DFT results

MoNbCuO6 (Cm, #8) by r2SCAN → crystallographic density Dx 5.30 g/cc, E_hull (compound itself excluded from the hull) 54 meV/atom, energy of cohesion 5.75 eV per atom
Ni(111) on ZnF2(110) (rutile structure) by r²SCAN+rVV10 with HSE06 band edges → Schottky barrier to the conduction band 1.32 eV
Sn5BaRb12I12 (P3m1, #156) by r2SCAN → average volume per atom 47 Å³/atom
hexagonal boron nitride, interstitial zinc atom (Zn_{i}) by r²SCAN+rVV10 with HSE06 band edges → zero-phonon line energy E_ZPL for capture of an electron by the defect with charge +1 2.77 eV, dFC (electron capture, initial charge state +1) 0.71 eV, average phonon energy ⟨ħω⟩ for electron trapping at a defect of charge +1 72 meV, lower bound on the Huang–Rhys factor S for electron capture in charge state +1 9.9, classical ΔEb for nonradiative electron capture at charge +1 1.51 eV, photoluminescence peak energy for radiative recombination of a conduction-band electron with the defect in charge state +1 2.07 eV
BaNi3(CO3)4 (R32) by HSE06 → theoretical Eg 4.9 eV
P42/mnm TiO2(110)/Pnma MoO3(100) by r²SCAN+rVV10 → interface separation energy 0.203 J/m², shortest interfacial contact distance 2.62 Å, interface dipole potential 0.0109 eV
TlPdDy (P-62m, #189) by r2SCAN → wavelength of the reflectance dip 440 nm, reflectivity at the dip wavelength 45 %
Zr3Sn (Pm-3m), (111) surface, 12.7 Å film by HSE06 (remark: doubtful: it includes the strain energy of another functional's geometry) → surface energy γ 1.5 J/m²
trirutile-type Al2TeO6 by r2SCAN → ΔE_hull 0.0 meV/atom, energy of cohesion 5.32 eV per atom, crystallographic density Dx 5.32 g/cc, formation energy with SOC -2.372 eV per atom
plumbous oxide (PbO) (Cmce, #64) by r²SCAN+rVV10 → shortest Pb–O bond length 2.22 Å
ordered Na0.5Li2.5P (P4/mmm, #123) by r²SCAN+rVV10 → theoretical Eg^dir 1.88 eV
ErZnGa (P63/mmc) by r2SCAN → optical dielectric constant (real part, 633 nm) -6.3, absorptive part ε2 of the complex permittivity for 633 nm light 14
Ba4Au3Ge5 (P-6m2) by r2SCAN → ΔE_hull 69 meV/atom, energy of cohesion 3.83 eV per atom, crystallographic density Dx 7.35 g/cc, formation energy with SOC -0.685 eV per atom
AlY4SiO8N (P21/c, #14) by r2SCAN → mean Y Bader volume 12.8 Å³, mean Al Bader volume 3.6 Å³, mean Si Bader volume 2.9 Å³, mean O Bader volume 15.9 Å³, mean N Bader volume 17.3 Å³
InLuBa2Se5 (Cmc21, #36), 300 K by r²SCAN+rVV10 → lattice thermal conductivity along the a axis within a single 100 nm grain 2.3 W/(m K), b-axis lattice thermal conductivity of a single 100 nm grain 0.65 W/(m K), single-grain lattice thermal conductivity κl (c axis, 100 nm grain) 0.93 W/(m K)
LiYMo2O8 (P-1), holes by r²SCAN+SOC (remark: The holes are so heavy that they may hop rather than move in bands, which the calculation assumes) → S (900 K, doping 1e+18 cm⁻³) 842 uV/K, S (900 K, doping 1e+19 cm⁻³) 644 uV/K, S (900 K, doping 1e+20 cm⁻³) 446 uV/K, S (900 K, doping 1e+21 cm⁻³) 247 uV/K
TlFeP2O8 (C2/m, #12) by r²SCAN+U → Weiss temperature -31 K
Bi2ZnCa2 (P21/c, #14) by r²SCAN+rVV10 → energy separation ΔE to the next valence band 0.00 eV
CaBa2B6O12 (R-3, #148), n-type carriers by r²SCAN+SOC → S (900 K, doping 1e+18 cm⁻³) -566 uV/K, S (900 K, doping 1e+19 cm⁻³) -369 uV/K, S (900 K, doping 1e+20 cm⁻³) -182 uV/K, S (900 K, doping 1e+21 cm⁻³) -46 uV/K
RbAgSb2S4 (C2/c) by r²SCAN+rVV10 → elastic constant C46 -5.8 GPa
Cu4PtLa (F-43m, #216) by r2SCAN → lightness (L*) 74, CIELAB a* 2, b* value -8, metric chroma C*ab 9
Im-3m Nb(100) on Fm-3m CaF2(111), fit 3 by r²SCAN+rVV10 (remark: this method failed a lab check: work of separation) → interface separation energy 0.913 J/m²
ordered Ga1.5Al0.5O3 (Cm, #8) by r2SCAN → average volume per atom 10 Å³/atom
La2SbN (P4/nmm, #129), (001) slab by the study of adsorption in HSE06 (starting from r²SCAN's structures) → adsorption energy E_ads of CO calculated with the HSE06 hybrid functional -0.18 eV
C10H16Ag2I4N4 (P-1, #2), n-type carriers by HSE06+SOC → S (300 K, doping 1e+18 cm⁻³) -588 uV/K, S (300 K, doping 1e+19 cm⁻³) -391 uV/K, S (300 K, doping 1e+20 cm⁻³) -204 uV/K, S (300 K, doping 1e+21 cm⁻³) -56 uV/K
ordered PbS0.25Se0.25Te0.5 (Cm, #8) by vdW-DF3-opt1 (remark: doubtful: it includes the strain energy of another functional's geometry) → formation energy -0.5 eV per atom
V2TiB6 (P6/mmm, #191) by r2SCAN → unscreened plasma energy of the conduction electrons 5.42 eV, lowest principal unscreened plasma frequency 5.19 eV, energy of the lowest plasmon mode 11.55 eV, opaque-surface solar absorptance α_sol 40 %, visible light transmittance of a 10 nm film 24 %, spectral width of the hyperbolic regime 0.00 eV
Pm-3n V3Si(110)/Pm-3m NbIr3(110) by r²SCAN+rVV10 → interface separation energy 7.02 J/m², shortest interfacial contact distance 2.38 Å, interfacial contact potential -0.773 eV
palladium diphosphide (PdP2) (C2/c, #15), substitutional arsenic impurity at the phosphorus site (AsP), in the growth limit that most favours this defect by r²SCAN with HSE06 band edges → formation energy ΔEf with the Fermi level at the center of the bandgap 0.16 eV
α-BeH2 (Ibam) by revPBE → second-order elastic constant C33 81.4 GPa, second-order elastic constant C44 29.5 GPa, second-order elastic constant C66 20.2 GPa
Zn2TeS (Cm) by r2SCAN → ΔE_hull 50 meV/atom, energy of cohesion 2.77 eV per atom, crystallographic density Dx 5.08 g/cc, formation energy with SOC -0.720 eV per atom
Zn5HgS4Se2 (P3m1, #156) by PET-OMat-S (machine-learned potential) → second-order elastic constant C44 24.55 GPa, VRH Poisson's ratio 0.302, polycrystalline longitudinal sound velocity 4.385 km/s, transverse elastic wave velocity in the polycrystal 2.337 km/s, ΘD (elastic) 275.8 K